Compound	Symmetry	Method	Remark	Bulk over shear modulus	Longitudinal sound speed [km/s]	Transverse sound speed [km/s]	Mean sound speed [km/s]	Debye temperature [K]	Minimum lattice thermal conductivity [W/(m K)]
SmPt2Si2	P4/nmm	r2SCAN meta-GGA	metallic, and in good metals electrons carry most of the heat	3.21	4.54	2.13	2.40	275	0.73